DFT results

Measurements on HgCl (I4/mmm) find a formation enthalpy of -265.22 kJ/mol for Hg2Cl2 (298 K). PBE gives mercury monochloride (HgCl) (I4/mmm) an enthalpy of formation of -0.59 eV atom⁻¹.
r2SCAN predicts that Ag3Ca4Zn (Pmm2) has a cell volume per atom of 26.6 Å³/atom.
r²SCAN+rVV10 gives Fr2KSb (P4/nmm) a G-modulus of 8 GPa and a tensile modulus of 20 GPa.
r2SCAN predicts that CrMnS4Zn (Imma) has a mean atoms-in-molecules (AIM) charge on Zn of 0.97 e, a mean atoms-in-molecules (AIM) charge on Mn of 1.36 e, a mean atoms-in-molecules (AIM) charge on Cr of 1.43 e and a mean atoms-in-molecules (AIM) charge on S of -0.94 e.
PBEsol+DMFT at 600 K with a fixed double counting predicts that NbVSb4 (Cm) (double counting: fixed, bands: pbesol, kelvin: 600) has a proportion of states on the magnetic ions at the poorer edge of the DMFT band gap, defined as 0 if the gap is absent or set by a broad band of 0.00 %.
LDA predicts that H4LaY (P4/mmm) (1 + 1 superlattice) has a bulk modulus K of 80 GPa.
In the lab, Ga2S3 (γ, F-43m) shows an electronic permittivity of 5.8 (298 K, infrared reflectivity). r2SCAN predicts that Ga2S3 (Cm) has a temperature coefficient of the band gap at 300 K of -1.04 meV/K, a band gap ZPR of -207 meV, a total bandgap shift (zero-point + thermal) at 300 K of -424 meV, a change in band gap from 0 to 300 K of -217 meV and an average electronic dielectric constant of 4.90.
r²SCAN+rVV10 gives TlCrHfSe4 (P2/m) an enthalpy of formation of -1.06 eV atom⁻¹.
r²SCAN+rVV10 gives CsVOBr4 (C2) a m_e* of 4.30 m_e.
revPBE predicts that O12Rb2Se4Zn3 (P21/c) has an a of 14.486 angstrom, a b of 7.726 angstrom, a unit-cell parameter c of 15.515 angstrom and a unit-cell angle β of 95.29 deg.
PBEsol predicts that Sn at the Sb position (Sn_Sb) (6-fold site) in indium monoantimonide-IV (Cmcm) (1 in 12) (remark: doubtful) has a density of states within about 0.4 eV of the Fermi energy of 0.383 states/eV per atom.
r²SCAN and r²SCAN+rVV10 gives GeInLaS4 (P21) a frequency of the highest polar LO mode of 417 cm^-1.
r2SCAN predicts that Y5ScZn4 (Pmmm) has a Bader volume averaged over Y sites of 19.4 Å³, a Bader volume averaged over Sc sites of 29.7 Å³ and a Bader volume averaged over Zn sites of 28.2 Å³.
HSE06 predicts that CdIn2O6Zn2 (R3m) has a cell volume per atom of 13.5 Å³/atom.
PBEsol gives BaSrAs2 (P-6m2) a bulk modulus K of 39 GPa.
HSE06 predicts that CaMnSe2 (R-3m) has a computed band-gap energy of 2.81 eV.
r²SCAN+rVV10 shifted to the HSE06 gap gives Sc2OBr2 (C2/m) a refractive index n (λ → ∞) of 2.75, a high-frequency relative permittivity of 7.54, a n(589 nm) of 2.56, an optical birefringence (λ → ∞) of 0.376, a Δn at 589 nm of 1.196 and an absorption threshold for vertical transitions at α = 1 μm⁻¹ of 0.77 eV.
r²SCAN+U+rVV10 gives Br2Cl4Cs2V (I4/mmm) an electron effective mass in the ab plane of 3.1 m_e and an electron mass parallel to the c-axis of 5.4 m_e.
r2SCAN predicts that BrClNp2O2 (P4mm) has an electron DOS effective mass of 0.86 m_e, a conduction-band effective DOS at 300 K of 2e+19 cm⁻³, an energy of the next same-spin conduction band above the lowest conduction band of 0.35 eV, an energy separation to the opposite-spin conduction band minimum of 0.34 eV, an effective mass (holes) of 6.4 m_e and a m_dh* of 7.2 m_e.
r2SCAN gives Hf3ScZr2 (P-62m) an ε_1 at 633 nm of -0.09 and a dielectric loss factor ε″ at 633 nm wavelength of 25.
r²SCAN+rVV10 gives F6GaInSn (P3m1) a density ρ of 4.95 g cm⁻³.
r²SCAN with HSE06 band edges gives Tb at the Ca position (Tb_Ca) in barytocalcite barium calcium carbonate (remark: 4f levels left out) an E(+/-) - E_VBM of 4.94 eV, an E_CBM - E(+/-) of 1.78 eV, an E(-/2-) - E_VBM of 5.71 eV, an E_CBM - E(-/2-) of 1.01 eV, an E(2-/3-) - E_VBM of 5.99 eV and an E_CBM - E(2-/3-) of 0.73 eV.
r2SCAN predicts that Mg4NiRh3 (R-3m) has a density of states at the Fermi level of 0.45 per eV per atom.
Experiment gives unstrained La2SiO5 (P21/c) a refractive index of 1.855 (at 589 nm, middle principal value). PBEsol gives lanthanum monosilicate (La2SiO5) (C2/c) (-3% biaxial strain in the (001) plane) a lowest optical phonon frequency at Γ (imaginary shown as negative) of 21.41 cm^-1, a one-third of the trace of the high-frequency dielectric tensor of 3.699 and a polarization-averaged long-wavelength refractive index of 1.923.
LDA predicts that C2In2VZr3 (P3m1) (remark: doubtful: it includes the strain energy of another functional's geometry) has an enthalpy of formation of -0.65 eV atom⁻¹.
r2SCAN gives Au at the Ga position (Au_Ga) in melt-quenched amorphous Ga40O60 (mean over sites, Fermi level at the valence band's top, against fcc Au and α-Ga) (remark: the same calculation in HSE06 failed its lab check; a learned potential made the glass) an E_f (q = +1) of 5.33 eV, an E_f (q = 0) of 5.66 eV, an E_f (q = -1) of 7.50 eV and an E_f (q = -2) of 9.39 eV.
r²SCAN+SOC gives electrons in MgCuP (Pnma) (remark: The undoped crystal's own electrons and holes change the coefficient by 10 μV/K or more up to 10¹⁸ per cm³ at 300 K, up to 10¹⁹ at 600 K and up to 10²⁰ at 900 K, and the second set's often at heavier doping and lower temperature too. Those values hang on the gap, and on giving electrons and holes the same relaxation time. r2SCAN usually makes a gap too narrow. HSE06 gives these bands a gap of 0.50 eV) a peak τ-scaled power factor σS²/τ at 600 K under the constraint abs(S) ≥ 100 μV K⁻¹ of 14 ×10¹⁰ W/(m K² s) and a peak τ-scaled power factor σS²/τ at 900 K under the constraint abs(S) ≥ 100 μV K⁻¹ of 27 ×10¹⁰ W/(m K² s).
r2SCAN gives hafnium disilicide (HfSi2) (Fddd) a ρ × λ (worst axis) of 14.5 ×10⁻¹⁶ Ω m².
r2SCAN gives CNRe2W (R3m) a bulk modulus K of 413 GPa.
r2SCAN predicts that EuNi9Si2 (I41/amd) has a μ_Eu of 6.58 μB.
r²SCAN+rVV10 with dielectric-dependent hybrid r²SCAN band edges predicts that BeTe(110) deposited on InP(110) has a valence band offset E_v(film) − E_v(substrate) of -0.04 eV.
PET-OMAD-S (machine-learned potential) gives GaIrRhZn (F-43m) a cell volume per atom of 13.3 Å³/atom.